Formula	Symmetry	Method	Conventional cell volume (Z = 1) [Å³]	Volume per atom [Å³]
In2SbBi	P-4m2	r2SCAN meta-GGA	147.5	36.88